DFT results

MgCdS2 in I-42d
functional: r2SCAN meta-GGA
phonon entropy at 50 K: 16.0 J/(mol K)
phonon entropy at 100 K: 42.0 J/(mol K)
phonon entropy at 200 K: 88.4 J/(mol K)
phonon entropy at 298 K: 122.4 J/(mol K)
phonon entropy at 600 K: 188.4 J/(mol K)
phonon entropy at 1000 K: 238.4 J/(mol K)

SrMnO4B in Pnma
functional: r²SCAN+U
phonon entropy at 50 K: 7.7 J/(mol K)
phonon entropy at 100 K: 30.8 J/(mol K)
phonon entropy at 200 K: 80.5 J/(mol K)
phonon entropy at 298 K: 123.2 J/(mol K)
phonon entropy at 600 K: 219.8 J/(mol K)
phonon entropy at 1000 K: 301.7 J/(mol K)

Zr2La2O5S2 in I4/mmm
functional: r2SCAN meta-GGA
phonon entropy at 50 K: 18 J/(mol K)
phonon entropy at 100 K: 68 J/(mol K)
phonon entropy at 200 K: 176 J/(mol K)
phonon entropy at 298 K: 262 J/(mol K)
phonon entropy at 600 K: 434 J/(mol K)
phonon entropy at 1000 K: 571 J/(mol K)

NiGa2Te4 in P1
functional: r²SCAN+rVV10
phonon entropy at 50 K: 50.4 J/(mol K)
phonon entropy at 100 K: 121.8 J/(mol K)
phonon entropy at 200 K: 223.3 J/(mol K)
phonon entropy at 298 K: 288.4 J/(mol K)
phonon entropy at 600 K: 408.1 J/(mol K)
phonon entropy at 1000 K: 497.0 J/(mol K)